Computed values

r²SCAN run on orthorhombic perovskite calcium manganite(011) surface finished: surface energy = 1.49 J/m²
r²SCAN run on YMg2Rh4Sn in #166 finished: field gradient Vzz (Sn) = -3.58 ×10²¹ V/m², field gradient's asymmetry (Sn) = 0.00
HSE06 run on GeO2 glass, Co at the Ge position, mean over sites (remark: this method missed its lab check; a learned potential made the glass) finished: vertical level above valence band (charge +1 to 0) = 2.10 eV, vertical level below conduction band (charge +1 to 0) = 3.12 eV, vertical level above valence band (charge 0 to -1) = 3.51 eV, vertical level below conduction band (charge 0 to -1) = 1.71 eV, vertical level above valence band (charge -1 to 0) = 1.45 eV, vertical level below conduction band (charge -1 to 0) = 3.78 eV
r2SCAN+rVV10 run on BaCe2Se3 in P-3m1 finished: net moment = 0.00 μB per atom
HSE12 run on Sc4Cu2ZnAl in #166, neutral vacant Cu site, 32-atom cell finished: density of states within about 0.4 eV of the Fermi level = 0.469 states/eV per atom
r²SCAN run on Ti6PdGaN2 in #225 finished: field gradient Vzz (Ti) = -8.51 ×10²¹ V/m², field gradient's asymmetry (Ti) = 0.36, quadrupole coupling size (Ti) = 50.8 MHz, highest NQR line (Ti) = 10.7 MHz, field gradient Vzz (Pd) = 0.00 ×10²¹ V/m², field gradient Vzz (Ga) = 0.00 ×10²¹ V/m²
r²SCAN run on Sc5Zr3 in #31 finished: net moment = 0.00 μB per atom
HSE06 run on Li3UO4 in I4/mmm finished: largest spin moment on one atom = 0.806 μB
r2SCAN+rVV10 run on CsKWSe4 in P21/m finished: electrons per atom (filled shells, Cs 5p) = 6.0, band centre from the valence band top (filled shells, Cs 5p) = -7.83 eV, electrons per atom (filled shells, K 3p) = 6.0, band centre from the valence band top (filled shells, K 3p) = -13.28 eV, electrons per atom (filled shells, W 5d) = 4.7, electrons per atom (filled shells, Se 4p) = 4.6
r2SCAN+rVV10 run on CoBiS4 in #12 finished: lowest optical phonon at the zone centre (negative if imaginary) = 95.83 cm⁻¹
PET-OMat-S (machine-learned potential) run on CuIr3 in Cmmm, +2.4% uniaxial strain along [100] finished: lowest optical phonon at the zone centre (negative if imaginary) = 12.26 cm⁻¹
r2SCAN+U+rVV10 run on BiCu3O2(SeO3)2Br in #59 finished: other spins edge below the valence band top = 0.04 eV, other spins edge above the conduction band bottom = 1.91 eV
HSE06 run on BaNiCo2F8 in #2 finished: sizes of the largest moments within atomic spheres (Co) = 2.58 μB, sizes of the largest moments within atomic spheres (Ni) = 1.76 μB
PET-MAD-S 1.6 (machine-learned potential) run on CdSnAsSb in #24 finished: energy of formation = -0.12 eV per atom
rVV10 run on Mo4ReS9Te in Cm, sheet, 1 layer finished: cleavage energy = 0.44 J/m²
r²SCAN run on MgIr2O6 in P321 finished: states at the Fermi level = 0.47 per eV per atom
r²SCAN run on MgZn2-type KPb2 finished: calculated band gap = 0.00 eV
r²SCAN run on NbNi6Al in #187 finished: colour CIELAB (L*) = 83, colour CIELAB (a*) = 1, colour CIELAB (b*) = 2, colour CIELAB (C*) = 2
PBEsol run on Sn3Ge8Pb in #156, -2.25% biaxial strain in the (11-20) plane finished: energy relative to the unstrained cell = 7.803 meV/atom, mean in-plane stress, positive in tension = -2.167 GPa
r²SCAN run on Zr3Ni4Bi2Sb2 in #121, at 600 K finished: lattice thermal conductivity (a) = 3.2 W/(m K), lattice thermal conductivity (b) = 3.2 W/(m K), lattice thermal conductivity (c) = 2.9 W/(m K)
r2SCAN+D3(BJ)-ATM run on CsLuSe2 in #194, on the lattice of CsLuS2 finished: lowest optical phonon at the zone centre (negative if imaginary) = 39.77 cm⁻¹, mean electronic relative permittivity = 5.641, long-wavelength refractive index (mean over directions) = 2.375, birefringence (extraordinary less ordinary index) = -0.143
r²SCAN run on SrIn3 in #194 finished: absorption of a small sphere in water (400 to 700 nm) = 16 μm²/μm³, absorption of a small sphere in water (700 to 1350 nm) = 3.4 μm²/μm³
BLYP run on rhombohedral bismuth triiodide (remark: it relaxed far from the starting structure) finished: energy of formation = -0.49 eV per atom [measured: formation enthalpy = -150 kJ/mol (298 K)]
rSCAN run on LaCrC2 in #38, at 8 GPa finished: density of states within about 0.2 eV of the Fermi level = 0.320 states/eV per atom, mean Fermi velocity = 4.004 10⁵ m/s, spin polarisation near the Fermi level = 25.75 %, largest spin moment on one atom = 1.774 μB
r²SCAN run on V6Mo5Pt in #71 finished: mean Bader charge (V) = 0.77 e, mean Bader charge (Mo) = -0.55 e, mean Bader charge (Pt) = -1.87 e
r²SCAN run on Si2BAs in I-42d finished: field gradient Vzz (As) = -1.66 ×10²¹ V/m², field gradient's asymmetry (As) = 0.00, quadrupole coupling size (As) = 12.5 MHz, highest NQR line (As) = 6.23 MHz
r2SCAN+rVV10 run on CrVO2(OH)2 in P21/c, (10-1) surface finished: surface ionization energy = 3.87 eV
r2SCAN shifted to the HSE06 gap run on RbTlPuF6 in #163 finished: refractive index at long wavelengths = 1.54, electronic permittivity = 2.37, refractive index at 589 nm = 1.55, birefringence at long wavelengths = 0.030, birefringence at 589 nm = 0.031, Abbe number = 54
r²SCAN run on V3GaSi5 in #152 finished: shear modulus = 147 GPa, Young's modulus = 346 GPa
r2SCAN with HSE06 band edges run on YScO2(O2) in #8, C at the O position, site 2a at 0.78 0 0.66 finished: unpaired electrons (charge +2) = 0.00, unpaired electrons (charge 0) = 2, unpaired electrons (charge -1) = 1, unpaired electrons (charge -2) = 0.00
r²SCAN run on La4ScZn5 in #123 finished: states at the Fermi level = 0.98 per eV per atom
PBE0 run on bixbyite indium oxide, Hf at the In position adjacent to Mo at the In position (remark: Hf_In–Mo_In(+4) may not be converged) finished: binding energy (positive if they attract) (Hf_In(+1) + Mo_In(+3) → Hf_In–Mo_In(+4)) = -0.93 eV